compound & symmetry & theory & result \\
\hline
Nd2AlTiO5N & P21/m & r²SCAN+rVV10 & unit cell volume (Z = 2) 225.0 Å³ \\
Zn$_{2}$SeTe & P3m1, #156 & PBEsol & unit cell volume 100.4 Å³; number of formula units Z 1 \\
La3Sc3As2S & Cm & SevenNet-l3i5 (machine-learned potential) & volume of the conventional unit cell 454.5 Å³; number of formula units Z 2 \\
BeNi$_{2}$Si$_{2}$ & P$\bar{3}$m1, #164 & r2SCAN & conventional cell volume (Z = 1) 56.00 Å³ \\
Au$_{2}$Mo & C2/c, #15 & SOGGA & unit-cell volume (Z = 4) 192.4 Å³ \\
cubic perovskite MgCsCl$_{3}$ & - & r²SCAN0 & conventional cell volume (5 atoms) 129.6 Å³ \\
InAlS3 & R32 & PBEsol & conventional cell volume (hexagonal axes, Z = 6) 583.7 Å³ \\
HfLaNO$_{2}$ & I2$_{1}$2$_{1}$2$_{1}$, #24 & vdW-DF-cx & cell volume V 276.7 Å³; number of formula units Z 4 \\